Calculated properties

rock-salt MgO; optPBE-vdW; unit-cell volume (Z = 4): 76.48 Å³